Calculated properties

When orthorhombic MgCu$_2$TiTe$_4$ (space group Fmm2, No. 42) is calculated with CHGNet 0.3.0 (machine-learned potential), the volume of the unit cell is 931.0 Å³ and the number of atoms in the cell is 32.

When monoclinic Ba$_2$PaP$_3$ (space group C2/m, No. 12) is calculated with r²SCAN, the volume of the unit cell (Z = 4) is 722.2 Å³.